DFT results

AMSET (on r2SCAN's bands) run on SbI2Cl (space group P1) finished: electron mobility μn in the solar cell = 3.6 cm²/Vs, hole drift mobility in the PV cell = 2.3 cm²/Vs